Simulation summary

Task: estimate the a learned potential, harmonic, at constant volume, on a structure that the potential relaxed and DFT didn't result for BiAl2Se4 (space group P4/nnc).
Answer: harmonic heat capacity at 298 K by a learned potential 160.3 J/(mol K)

Q: What does DFT-r2SCAN give for LaHfIn6 (space group P4/mmm)?
A: The energy above hull is 41 meV/atom, the cohesive energy is 3.46 eV/atom, the states at Fermi level is 0.39 per eV per atom, the unenhanced Sommerfeld coefficient is 7.36 mJ/(mol K²), the density is 8.52 g/cm³ and the formation energy with spin-orbit coupling is -0.373 eV/atom.

Q: What does PBEsol+DMFT give for InMoIr2 (space group P4/mmm)?
A: The electronic heat capacity coefficient γ is 5.008 mJ/(mol K²).

Task: estimate the r²SCAN, harmonic, at constant volume result for CsRbGa2TaO5(AsO4) (space group P2_1).
Answer: harmonic heat capacity at 298 K by r2SCAN 288 J/(mol K)

Task: estimate the PBEsol+DMFT result for CrWP8 (space group C2).
Answer: electronic heat capacity coefficient γ 3.77 mJ/(mol K²)

Q: What does DFT-r2SCAN give for SrCa2Pd (space group Cmcm)?
A: The energy above hull is 21 meV/atom, the cohesive energy is 2.91 eV/atom, the states at Fermi level is 0.50 per eV per atom, the unenhanced Sommerfeld coefficient is 4.72 mJ/(mol K²) and the density is 3.35 g/cm³.

Task: estimate the PBEsol+DMFT result for HfTiSe2Te2 (space group P3m1) (remark: doubtful: differences from other cells or methods may come from unequal k-meshes, smearings or other settings).
Answer: electronic heat capacity coefficient γ 4.668 mJ/(mol K²)

Q: What does PBEsol+DMFT give for TbRu2B2 (space group I4/mmm)?
A: The electronic heat capacity coefficient γ is 8.270 mJ/(mol K²).

Q: What does DFT-r2SCAN give for Co2Ni5Pt (space group Immm)?
A: The energy above hull is 95 meV/atom, the cohesive energy is 4.76 eV/atom, the states at Fermi level is 1.01 per eV per atom, the unenhanced Sommerfeld coefficient is 19.04 mJ/(mol K²), the density is 11.1 g/cm³ and the formation energy with spin-orbit coupling is 0.036 eV/atom.

Task: estimate the r²SCAN+rVV10 result for Sb40Se34Te26 glass (remark: a learned potential made the glass).
Answer: vibrational entropy at 300 K 5.74 k_B per atom and zero-point energy 19.3 meV/atom

Task: estimate the r²SCAN+rVV10 result for AuSnGeAs (space group R3m).
Answer: energy above hull 126 meV/atom, cohesive energy 3.57 eV/atom, states at Fermi level 0.33 per eV per atom, unenhanced Sommerfeld coefficient 3.16 mJ/(mol K²), density 7.63 g/cm³ and formation energy with spin-orbit coupling 0.026 eV/atom

Task: estimate the DFT-r2SCAN result for Zr2CrZn (space group P4/mmm).
Answer: energy above hull 106 meV/atom, cohesive energy 4.14 eV/atom, states at Fermi level 0.64 per eV per atom, unenhanced Sommerfeld coefficient 6.04 mJ/(mol K²) and density 6.76 g/cm³